orthorhombic Mo3Y2O12 in Pbcn, No. 60
functional: DFT-r2SCAN
VB1–VB2 splitting: 0.00 eV

BiYSiO5 in Pbca, No. 61
functional: DFT-r2SCAN
VB1–VB2 splitting: 0.00 eV

MoSe4Cl in P-1, No. 2
functional: r2SCAN+rVV10
VB1–VB2 splitting: 0.28 eV

magnesium beryllium nitride (MgBe2N2) in P-3m1, No. 164
functional: DFT-r2SCAN
VB1–VB2 splitting: 0.00 eV